First-principles data

With DFT-r2SCAN, we obtain for the RhPt2Zn(100) surface (I4/mmm) (7.7 Å thin film) an electron work function of 5.11 eV. Calculations on the ReB3(10-11) surface (P-3m1) with DFT-r2SCAN yield an electron work function of 4.95 eV. With DFT-r2SCAN, we obtain for the La2Zn2SbAsO2(001) surface (P4mm) (outermost layer half a layer of Sb, subsurface 2 Zn) an electron work function of 5.15 eV. With DFT-r2SCAN, we obtain for the Mn3CrSe6(0001) surface (R-3) an electron work function of 4.52 eV. With r2SCAN+rVV10, we obtain for the Ag3TiSe4(100) surface (P-43m) (outermost layer Ag, subsurface 2 Se) an electron work function of 4.25 eV. Calculations on the (221) surface of Co7Ni8Ga (P4/mmm) with DFT-r2SCAN yield an electron work function of 4.95 eV. With DFT-r2SCAN, we obtain for the (010) surface of AgPSe (Pnma) (ending in AgPSe over AgPSe) an electron work function of 5.18 eV. Calculations on the (100) surface of Cd2PbAs4 (Pnma) with DFT-r2SCAN yield an electron work function of 4.74 eV. With r2SCAN+rVV10, we obtain for the YIn2Sn(110) surface (P4/mmm) an electron work function of 3.83 eV. With DFT-r2SCAN, we obtain for the (101) surface of TaVW (Imma) (ending in half a plane of Ta over V) an electron work function of 3.82 eV. With DFT-r2SCAN, we obtain for the Ti5GeSi2(011) surface (Cmcm) an electron work function of 3.92 eV. With DFT-r2SCAN, we obtain for the SrAl2Si2(10-10) surface (P-3m1) (outermost layer AlSi, subsurface AlSi) an electron work function of 5.18 eV. Calculations on the Ba5Mg2(110) surface (Ibam) (outermost layer half a layer of Ba, subsurface Mg) with DFT-r2SCAN yield an electron work function of 2.54 eV. Calculations on the Mn3FeCo4(110) surface (P4/mmm) with DFT-r2SCAN yield an electron work function of 4.52 eV. Calculations on the (100) surface of LaSnO (P4/nmm) (8.1 Å film) with DFT-r2SCAN yield an electron work function of 1.95 eV. Calculations on the Y2Fe2Si2C(100) surface (C2/m) (outermost layer half a layer of C, subsurface Y) with DFT-r2SCAN yield an electron work function of 2.95 eV. With DFT-r2SCAN, we obtain for the (100) surface of La2PdPtZn4 (Amm2) (ending in Zn over LaPt) an electron work function of 3.90 eV. With DFT-r2SCAN, we obtain for the (111) surface of Ti6ZnBi (Pm-3) (ending in half a plane of Zn over 3 Ti) an electron work function of 3.64 eV. With DFT-r2SCAN, we obtain for the RuGe2(110) surface (C2/m) an electron work function of 4.69 eV. With HISS, we obtain for the (001) surface of AuCu2 (I41/amd) (5.7 Å film) (remark: doubtful: the k-mesh, or the interpolation on it, may be too coarse) an electron work function of 4.60 eV. With DFT-r2SCAN, we obtain for the Ta11Ru(100) surface (Immm) (outermost layer Ta11Ru, subsurface Ta11Ru) an electron work function of 4.77 eV. With DFT-PBEsol, we obtain for the (001) surface of TiSnSb (Fddd) an electron work function of 4.23 eV. With DFT-r2SCAN, we obtain for the (211) surface of Y2RuIr (P4/mmm) an electron work function of 3.09 eV. With DFT (LDA), we obtain for the Ta2NbWC2(11-20) surface (P3m1) (9.3 Å thin film) an electron work function of 4.00 eV.